Task: estimate the DFT (r2SCAN) result for FeNi3Al2 (P-3m1).
Answer: E(lowest non-FM order) − E(FM) -42.6 meV per magnetic atom